Computed values

GaAl₃N₄ (Cm), (010) slab
functional: DFT-r2SCAN
γ_surf: 2.37 J m-2

tetragonal YC2 (I4/mmm), (110) surface, ending in YC2 over YC2
functional: DFT-r2SCAN
γ_surf: 0.77 J m-2

Cu₄Cd₂Zn (R3̄), (101̄1) slab
functional: DFT-r2SCAN
γ_surf: 1.24 J m-2

TiV₅ (P1̄), (120) slab
functional: DFT-PBEsol
γ_surf: 2.55 J m-2

CuBeGaSe₃ (Cm), (010) slab, CuBeGaSe₃ termination above CuBeGaSe₃
functional: DFT-r2SCAN
γ_surf: 0.41 J m-2

Nb5AlSn2 (I4/mcm), (301) surface
functional: DFT-r2SCAN
γ_surf: 2.12 J m-2

RaYInO₄ (Pca2₁), (100) slab
functional: DFT-r2SCAN
γ_surf: 0.66 J m-2

Ga2GeTe (I-42d), (110) surface, 4.2 Å film
functional: WC
remark: doubtful: it includes the strain energy of another functional's geometry
γ_surf: 0.50 J m-2